{"formula": "rhombohedral C2HfN2Ti3", "sg": "R-3m", "xc": "r²SCAN", "electronic DOS in a window of about ±0.2 eV centered on the Fermi energy [states/eV per atom]": 0.319, "G_Hill [GPa]": 197.4, "aggregate Young's modulus Y (VRH) [GPa]": 476.0, "elastic modulus C11 [GPa]": 531.8, "elastic modulus C12 [GPa]": 137.7, "elastic modulus C13 [GPa]": 140.7}